First-principles data

[r²SCAN] Lu5In3 (P6_3/mcm): E_hull = 7 meV per atom, crystal binding energy relative to isolated atoms = 4.05 eV per atom, total DOS at the Fermi energy = 1.02 per eV per atom, γ_bare = 19.20 mJ/(mol K²), crystallographic density Dx = 9.43 g/cm³